We ran r2SCAN+rVV10 shifted to the HSE06 gap on C$_8$H$_{12}$O$_4$ (space group No. 2) and found that its long-wavelength index of refraction is 1.62, its optical permittivity ε$_{opt}$ is 2.63, its refractive index at a wavelength of 589 nm is 1.64, its Δn (long-wavelength limit) is 0.160, its birefringence at 589 nm is 0.168 and its V$_d$ is 60.
We ran r2SCAN+rVV10 shifted to the HSE06 gap on SbPS (space group No. 1) and found that its long-wavelength index of refraction is 3.14, its optical permittivity ε$_{opt}$ is 9.85, its refractive index at a wavelength of 589 nm is 4.01, its Δn (long-wavelength limit) is 0.167, its birefringence at 589 nm is 0.943 and its direct optical absorption onset E$_{onset}$ at 1 μm⁻¹ is 1.89 eV.
When double perovskite Ba$_2$MgMoO$_6$ is calculated with r2SCAN shifted to the HSE06 gap, the long-wavelength index of refraction is 2.20, the optical permittivity ε$_{opt}$ is 4.82, the refractive index at a wavelength of 589 nm is 2.29, the V$_d$ is 17, the direct optical absorption onset E$_{onset}$ at 1 μm⁻¹ is 3.78 eV and the computed absorption onset relative to the band gap is 0.32 eV.
When K$_6$Ti$_2$O$_7$ (space group No. 14) is calculated with r2SCAN shifted to the HSE06 gap, the long-wavelength index of refraction is 1.67, the optical permittivity ε$_{opt}$ is 2.80, the refractive index at a wavelength of 589 nm is 1.70, the Δn (long-wavelength limit) is 0.037, the birefringence at 589 nm is 0.040 and the V$_d$ is 35.
We ran r2SCAN shifted to the HSE06 gap on Nd2WO6 (space group C2/c) and found that its long-wavelength index of refraction is 2.06, its optical permittivity ε$_{opt}$ is 4.24, its refractive index at a wavelength of 589 nm is 2.11, its Δn (long-wavelength limit) is 0.075, its birefringence at 589 nm is 0.084 and its V$_d$ is 33.
When C$_{20}$H$_{30}$Se (space group No. 5) is calculated with r2SCAN+rVV10 shifted to the HSE06 gap, the long-wavelength index of refraction is 1.70, the optical permittivity ε$_{opt}$ is 2.88, the refractive index at a wavelength of 589 nm is 1.72, the Δn (long-wavelength limit) is 0.121, the birefringence at 589 nm is 0.143 and the V$_d$ is 35.
We ran r2SCAN+U shifted to the HSE06 gap on Li$_2$NiO$_2$ (space group No. 164) and found that its long-wavelength index of refraction is 1.84, its optical permittivity ε$_{opt}$ is 3.38, its refractive index at a wavelength of 589 nm is 1.87, its Δn (long-wavelength limit) is 0.010, its birefringence at 589 nm is 0.011 and its V$_d$ is 40.
We ran r2SCAN+rVV10 shifted to the HSE06 gap on C$_2$H$_6$Ag$_2$N$_{12}$ (space group No. 15) and found that its long-wavelength index of refraction is 2.07, its optical permittivity ε$_{opt}$ is 4.28, its refractive index at a wavelength of 589 nm is 2.61, its Δn (long-wavelength limit) is 0.511, its birefringence at 589 nm is 1.438 and its direct optical absorption onset E$_{onset}$ at 1 μm⁻¹ is 2.06 eV.